When Sc4GeTe3 in I4/mmm is calculated with DFT-r2SCAN, the energy above hull (E_hull) is 49 meV atom⁻¹, the cohesive energy Ec is 4.58 eV atom⁻¹, the electronic DOS g(EF) is 0.48 per eV per atom, the band-structure Sommerfeld coefficient γ_band is 9.04 mJ/(mol K²), the mass density is 5.38 g/cm3 and the E_form (SOC) is -1.227 eV atom⁻¹.